Crystal  Space group  Method  Result
Na$_{2}$Ti$_{2}$As$_{2}$O  I4/mmm  HSE  spin moment of Ti 0.56 μB
SrCeAg2Br8  P-1  r2SCAN+rVV10 shifted to the HSE06 gap  calculated onset above band gap 0.16 eV; onset of direct absorption at 10 per μm 1.99 eV; direct absorption at 589 nm 8.9 per μm; efficiency of an ideal solar cell 0.5 μm thick by direct absorption 26.8 %